Simulation summary

CoGe₂ (P3̄m1) was studied in PBE, where its conventional cell volume equals 44.65 Å³, its number of atoms in the cell equals 3 and its volume per atom equals 14.88 Å³.